First-principles data

Compound	Space group	Theory	Height above the mixture of other formulas by a learned potential [meV per atom]	Pressure by a learned potential at DFT's cell [GPa]
CaCo3O4	Pmn21	the learned potential PET-OMATPES (at r2SCAN+U's structures)	48	-2.1